First-principles data

* Mo₂SeTe₃ (No. 156): rev-vdW-DF2 unit cell volume 144.3 Å³, number of formula units Z 1
* plutonium silicide (PuSi) (No. 62): MACE-MPA-0 (machine-learned potential) volume of the conventional unit cell (8 atoms) 175.3 Å³
* Sr-Mg-Au-Al compound SrMg₂Au₂Al₂ (No. 166): rMS-RPBEl volume of the unit cell (hexagonal axes, 21 atoms) 482.1 Å³
* Ti-Co-Al compound Ti₃Co₅Al₄ (No. 25): PET-OMat-S (machine-learned potential) conventional cell volume 157.1 Å³, number of atoms in the cell 12, volume per atom 13.09 Å³
* C8H14Cl4CuN4S2 (P-1): r2SCAN+rVV10 volume of the unit cell 792.7 Å³, number of atoms in the cell 66
* SiBCNH₃Cl₅ (No. 11): DFT (r2SCAN) unit cell volume 463.4 Å³, number of atoms in the cell 24
* Cd₂SSe (No. 156): DFT (r2SCAN) unit cell volume 217.3 Å³, number of formula units Z 2
* hafnium niobium sulfide (HfNbS) (No. 129): DFT (r2SCAN) unit cell volume 109.3 Å³, number of atoms in the cell 6
* Ge₂N₂O (No. 36): MACE-MPA-0 (machine-learned potential) volume of the conventional unit cell 283.2 Å³, number of formula units Z 4
* silver copper gallium oxide (AgCu₇Ga₈O₁₆) (No. 12): r2SCANh volume of the unit cell 700.8 Å³, number of atoms in the cell 64, volume per atom 10.95 Å³
* Ga₄As₃Sb (No. 160): PET-OMAD-S (machine-learned potential) unit cell volume (hexagonal axes, 24 atoms) 578.8 Å³
* Mg-Pd-Sn compound MgPd₂Sn (No. 139): DFT (r2SCAN) unit cell volume 267.7 Å³, number of atoms in the cell 16, volume per atom 16.73 Å³
* CsCl-type SbIn (Pm-3m): DFT (PBE) unit-cell volume 54.97 Å³, number of atoms in the cell 2, volume per atom 27.48 Å³
* scandium tantalum cadmium arsenide (ScTaCdAs) (No. 59): DFT (r2SCAN) cell volume 165.1 Å³, number of atoms in the cell 8
* rhombohedral NaAsF6 (R-3): DFT (r2SCAN) unit cell volume (hexagonal axes, Z = 3) 325.4 Å³
* FrNa2PS4 (I-42m): r2SCAN+rVV10 unit cell volume 437.9 Å³, number of atoms in the cell 16